When Al2BiAs (I-42d) is calculated with AMSET without the carriers' screening of phonons (r2SCAN's bands fitted to HSE06's, with spin-orbit coupling), the mobility with 10¹⁹ holes per cm³ at 600 K by AMSET is 63 cm²/(V s).